Computed values

Calculations on pyrochlore Ca2Ta2O7(110) covered by cubic ZrO2(110) with r²SCAN+rVV10 yield a work of separation of 1.71 J/m², a shortest distance across of 1.87 Å and an interface dipole of -0.147 eV.
Calculations on ZrTaNbN in #99 (1 + 1 superlattice) with PET-OMat-S (machine-learned potential) yield a volume of 16 Å³ per atom.
With r²SCAN+U, we obtain for Y16Mo15PoO48 in P-1 a density of 6.36 g/cm³ and an energy above competing phases of 63 meV/atom.
With HSE06, we obtain for the (001) MgH2OCl2 surface in #62 (16.9 Å film) a calculated band gap of 3.3 eV.
Calculations on KMn(HCO2)3 in #15 with r²SCAN+U shifted to the HSE06 gap yield an onset of direct absorption at 1 per μm of 5.14 eV, a calculated onset above band gap of 0.04 eV, an onset of direct absorption at 10 per μm of 5.41 eV, a direct absorption at 589 nm of 0.00 per μm and an efficiency of an ideal solar cell 0.5 μm thick by direct absorption of 0.0 %.
With r²SCAN with HSE06 band edges, we obtain for substitutional Al on the Hf site in HfAs2O7 in #14 (remark: further charges may be stable) an emission width at 300 K (electron capture at charge 0) of 0.86 eV.
Calculations on Bi2Sb4SeTe8 in #8 (+2.4% biaxial strain in the (001) plane) with HSE06+D3 yield a lattice constant a of 22.77 Å, a lattice constant b of 4.378 Å, a lattice constant c of 11.19 Å, a density of 6.702 g/cm³, a mean distance to the nearest neighbour of 2.988 Å and a shortest distance from Sb to its first shell of neighbours of 2.718 Å.
Calculations on BaSrRu2Ge2 in #99 with r2SCAN yield a bulk modulus of 31 GPa.
With r²SCAN+U+rVV10 shifted to the HSE06 gap, we obtain for K2MnBr2Cl2 in #71 an onset of direct absorption at 1 per μm of 5.11 eV, a calculated onset above band gap of 0.45 eV, an onset of direct absorption at 10 per μm of 5.23 eV, a direct absorption at 589 nm of 0.00 per μm and an efficiency of an ideal solar cell 0.5 μm thick by direct absorption of 0.0 %.
Calculations on Y4SbAs2P in #10 with r²SCAN+rVV10 (remark: metallic, and in good metals electrons carry most of the heat) yield a bulk over shear modulus of 1.48, a longitudinal sound speed of 5.30 km/s, a transverse sound speed of 3.16 km/s, a mean sound speed of 3.50 km/s, a Debye temperature of 355 K and a minimum lattice thermal conductivity of 0.75 W/(m K).
Calculations on La2Pd2SiAs in #187 with rev-vdW-DF2 yield a formation energy of -1.1 eV per atom.
Calculations on the (100) Ti3Pt3Ge2Si surface in #44 (6.2 Å film) with PBEsol yield a surface energy of 2.2 J/m².
Calculations on MnCoCuGe2 in #51 (double counting: fixed, bands: pbesol, kelvin: 600) with PBEsol+DMFT at 600 K with a fixed double counting yield a magnetic ions' share of the states at the poorer edge of the gap by DMFT, taken as 0 if there is no gap or a wide band sets it of 0.00 %.
With r²SCAN+rVV10 with HSE06 band edges, we obtain for a L12 ScRh3(111) contact to monoclinic CaGa4O7(100) (remark: this method failed a lab check: a barrier's change between two metals on one substrate) an electron barrier of 0.61 eV and a hole barrier of 3.88 eV.
With r2SCAN, we obtain for Mg2In3Sn4 in #12 a field gradient Vzz (Mg) of -1.56 ×10²¹ V/m², a field gradient's asymmetry (Mg) of 0.56, a quadrupole coupling size (Mg) of 7.51 MHz and a highest NQR line (Mg) of 2.13 MHz.
With r2SCAN, we obtain for Ba3P6O6N8 in #147 (at 600 K) a frequency below which heat is carried in 100 nm grains (50%) of 92 cm-1 and a frequency below which heat is carried in 100 nm grains (90%) of 588 cm-1.
Calculations on rhombohedral YOF(0001) covered by tetragonal CuAlSe2(101) with r²SCAN+rVV10 yield a work of separation of 0.511 J/m², a shortest distance across of 1.73 Å and an interface dipole of 1.61 eV.
With r2SCAN, we obtain for TaW in Imma a volume of 17 Å³ per atom.
Calculations on electrons in ScInSe2 in R3m with r²SCAN + spin-orbit coupling (remark: The undoped crystal's own electrons and holes change the coefficient by 10 μV/K or more up to 10¹⁹ per cm³ at 300 K, up to 10²⁰ at 600 K and up to 10²⁰ at 900 K, and the second set's often at heavier doping and lower temperature too. Those values hang on the gap, and on giving electrons and holes the same relaxation time. r2SCAN usually makes a gap too narrow. HSE06 gives these bands a gap of 0.36 eV) yield a Seebeck coefficient at 900 K (doping 1e+18 per cm³) of -2 μV/K, a Seebeck coefficient at 900 K (doping 1e+19 per cm³) of -22 μV/K, a Seebeck coefficient at 900 K (doping 1e+20 per cm³) of -160 μV/K and a Seebeck coefficient at 900 K (doping 1e+21 per cm³) of -120 μV/K.
Calculations on MnNbSe4 in #10 with r²SCAN+rVV10 yield a nearest neighbours (Mn–Se) of 2.53 Å and a nearest neighbours (Nb–Se) of 2.57 Å.
With r²SCAN+rVV10 with HSE06 band edges, we obtain for cubic Mg3NF3(100) on a tetragonal LaOF(100) substrate, lattice match 2 a valence offset (film less substrate) of 1.18 eV and a conduction offset (film less substrate) of 0.269 eV.
With r2SCAN, we obtain for Ti8ReFe7 in #221 a formation energy of -0.2 eV per atom.
Calculations on Sc6Ni5Ag in #65 with r2SCAN yield a unscreened plasma energy of free electrons of 5.72 eV, a least unscreened plasma energy over polarisations of 5.67 eV, a lowest plasmon of 12.92 eV, a plasmonic quality −ε1/ε2 at 633 nm of 0.05, a sunlight absorbed by an opaque piece of 41 % and a daylight through a 10 nm film of 47 %.
Calculations on ZrNiAuAl in #186 with r2SCAN yield a unscreened plasma energy of free electrons of 3.03 eV, a least unscreened plasma energy over polarisations of 2.23 eV, a lowest plasmon of 14.59 eV, a sunlight absorbed by an opaque piece of 51 %, a daylight through a 10 nm film of 22 % and a width of hyperbolic range of 0.00 eV.
With r²SCAN+U, we obtain for Na2MnTiF8 in #65 an other spins edge below the valence band top of 2.90 eV and an other spins edge above the conduction band bottom of 0.10 eV.
With r2SCAN, we obtain for SrCa5Au6 in #65 an absorption of a small sphere in water (400 to 700 nm) of 38 μm²/μm³ and an absorption of a small sphere in water (700 to 1350 nm) of 5.8 μm²/μm³.
Calculations on HfCoNiCu in Pmmm with r2SCAN yield a unscreened plasma energy of free electrons of 2.53 eV, a least unscreened plasma energy over polarisations of 2.22 eV, a lowest plasmon of 15.77 eV, a sunlight absorbed by an opaque piece of 40 %, a daylight through a 10 nm film of 12 % and a width of hyperbolic range of 0.00 eV.
Calculations on amorphous Si90Y10 oxide with HSE06 (remark: a learned potential made the glass) yield a calculated gap with tail states of 6.249 eV.
With r2SCAN, we obtain for Sr8Ca8Y7BeRu8O48 in #1 a volume of 13 Å³ per atom.
Calculations on Sr4V2O4(Se2O5)(SeO3)4 in #43 with r2SCAN yield an electron density of states mass of 30 m_e, an effective density of conduction states at 300 K of 4.1e+21 per cm³, a distance to the next conduction band of 0.00 eV, a hole mass of 7.4 m_e, a hole density of states mass of 4.7 m_e and an effective density of valence states at 300 K of 2.5e+20 per cm³.
Calculations on FeNi14P in #123 with r2SCAN yield a calculated band gap of 0.0 eV.
With r2SCAN, we obtain for MgFePt2 in #123 (+1% biaxial strain in the (001) plane, other dimensions held) a magnetic moment of 1.0 μB per atom.